Compound  Symmetry  Functional  Result
Bi$_4$SnTe$_7$  No. 164  HSE06 + SOC  intrinsic electrical conductivity divided by the relaxation time at room temperature 0.78 ×10¹⁸ per Ω m s; intrinsic electrical conductivity divided by the relaxation time at 600 K 3.0 ×10¹⁸ per Ω m s; intrinsic electrical conductivity divided by the relaxation time at 900 K 5.5 ×10¹⁸ per Ω m s
zinc-blende BP  -  r2SCAN + SOC  intrinsic electrical conductivity divided by the relaxation time at 900 K 0.0033 ×10¹⁸ per Ω m s